First-principles data

At the r2SCAN+U level, AlNiAgF₆ in P3̄1c, no. 163 (at 300 K) shows a lattice thermal conductivity within one 100 nm grain (a) of 2.5 W/(m K), a lattice thermal conductivity within one 100 nm grain (b) of 2.5 W/(m K) and a lattice thermal conductivity within one 100 nm grain (c) of 0.96 W/(m K).

At the r2SCAN+rVV10 level, Au₂BaSiSe₄ in I222, no. 23 (at 300 K) shows a lattice thermal conductivity within one 100 nm grain (a) of 1.3 W/(m K), a lattice thermal conductivity within one 100 nm grain (b) of 0.41 W/(m K) and a lattice thermal conductivity within one 100 nm grain (c) of 0.85 W/(m K).

At the r2SCAN+rVV10 level, monoclinic germanium phosphide in C2/m, no. 12 (at 600 K) shows a lattice thermal conductivity within one 100 nm grain (a) of 2.0 W/(m K), a lattice thermal conductivity within one 100 nm grain (b) of 14 W/(m K) and a lattice thermal conductivity within one 100 nm grain (c) of 3.0 W/(m K).

At the r2SCAN+U level, MnSr₂SbO₆ in I4/m, no. 87 (at 300 K) shows a lattice thermal conductivity within one 100 nm grain (a) of 3.4 W/(m K), a lattice thermal conductivity within one 100 nm grain (b) of 3.4 W/(m K) and a lattice thermal conductivity within one 100 nm grain (c) of 3.2 W/(m K).

At the r2SCAN+U level, MoGaMgO₄ in Imma, no. 74 (at 600 K) shows a lattice thermal conductivity within one 100 nm grain (a) of 7.9 W/(m K), a lattice thermal conductivity within one 100 nm grain (b) of 8.5 W/(m K) and a lattice thermal conductivity within one 100 nm grain (c) of 7.3 W/(m K).

According to r2SCAN+rVV10, In₂Sr₃As₄ in Pnnm, no. 58 (at 300 K) has a lattice thermal conductivity within one 100 nm grain (a) of 1.0 W/(m K), a lattice thermal conductivity within one 100 nm grain (b) of 1.2 W/(m K) and a lattice thermal conductivity within one 100 nm grain (c) of 2.4 W/(m K).

According to r2SCAN+U, NiTa2Te2O10 in P-1 (at 300 K) has a lattice thermal conductivity within one 100 nm grain (a) of 3.1 W/(m K), a lattice thermal conductivity within one 100 nm grain (b) of 3.1 W/(m K) and a lattice thermal conductivity within one 100 nm grain (c) of 3.8 W/(m K).

According to r2SCAN, ordered CdSn₀.₅Ge₀.₅P₂ in I4̄, no. 82 (at 600 K) has a lattice thermal conductivity within one 100 nm grain (a) of 2.8 W/(m K), a lattice thermal conductivity within one 100 nm grain (b) of 2.8 W/(m K) and a lattice thermal conductivity within one 100 nm grain (c) of 2.6 W/(m K).

At the r2SCAN level, monoclinic wolframite-type copper tungstate (at 300 K) shows a lattice thermal conductivity within one 100 nm grain (a) of 4.9 W/(m K), a lattice thermal conductivity within one 100 nm grain (b) of 4.5 W/(m K) and a lattice thermal conductivity within one 100 nm grain (c) of 5.2 W/(m K).

At the r2SCAN level, Al₃O₄F in Cc, no. 9 (at 300 K) shows a lattice thermal conductivity within one 100 nm grain (a) of 7.3 W/(m K), a lattice thermal conductivity within one 100 nm grain (b) of 9.4 W/(m K) and a lattice thermal conductivity within one 100 nm grain (c) of 9.5 W/(m K).

According to r2SCAN, MgAg₂GeS₄ in Pmn2₁, no. 31 (at 300 K) has a lattice thermal conductivity within one 100 nm grain (a) of 1.1 W/(m K), a lattice thermal conductivity within one 100 nm grain (b) of 0.51 W/(m K) and a lattice thermal conductivity within one 100 nm grain (c) of 0.68 W/(m K).

According to r2SCAN, CeLi₃Sb₂ in P3̄m1, no. 164 (at 600 K) has a lattice thermal conductivity within one 100 nm grain (a) of 1.8 W/(m K), a lattice thermal conductivity within one 100 nm grain (b) of 1.8 W/(m K) and a lattice thermal conductivity within one 100 nm grain (c) of 1.4 W/(m K).